Calculated properties

## Nb₁₄RuIr (space group Cmmm, No. 65)
r2SCAN results
lightness in the CIE L*a*b* color space: 84
colour parameter a*: 0.00
CIELAB yellow-blue coordinate b*: 5
C* (CIELAB color): 5

## EuCu₅In (space group R3̄m, No. 166), 151Eu Mössbauer spectrum
r2SCAN results
average Mössbauer isomer shift (IS) referenced to EuF₃: -6.5 mm/s

## BeCu₂F₄ (space group I4̄2m, No. 121)
SCAN results
formation energy per atom: -2.03 eV per atom

## CoPd2Pt (space group P4mm), (001) surface, ending in Pd over Pt and, on the other side, ending in Pd over Co
r2SCAN results
mean surface energy γ: 1.60 J/m^2
mean tensile surface stress averaged over in-plane directions: 1.7 N/m

## Cd5Zn3Se8 (space group Cm), neutral Cd-on-Zn antisite (site 1 of 3), 32-atom cell, from the pure elements
LDA results
remark: doubtful: it includes the strain energy of another functional's geometry
ΔE_f: 0.00 eV

## Ti2Sn (space group P63/mmc)
LDA results
lowest zone-center optical phonon frequency (negative if imaginary): 75.19 cm-1

## LaNi4Al (space group Cmmm)
r2SCAN results
first-neighbor distance r(Ni–Al): 2.47 Å
first-neighbor distance r(La–Ni): 2.80 Å

## AsTeS₂ (space group P1, No. 1)
r2SCAN and r2SCAN+rVV10 results
highest polar LO phonon frequency: 376 cm-1

## Zr₂MnPt₉ (space group P4/mmm, No. 123), neutral platinum vacancy (site 3 of 4), 24-atom cell
HSE06 results
total spin moment m_s of the cell: 10.28 μB
highest spin moment of any atom: 4.456 μB

## CeMoO₄Cl (space group Pc, No. 7)
r2SCAN+D4 results
formation energy per atom: -2.77 eV per atom

## zinc-blende GaP (space group F-43m), S on P's site next to Zn on Ga's site
HSE06 results
total magnetization for charge state q = 0: 0 μB

## ErCl₃ (space group C2/m, No. 12)
r2SCAN+rVV10 results
remark: 4f levels left out
theoretical E_gap: 5.18 eV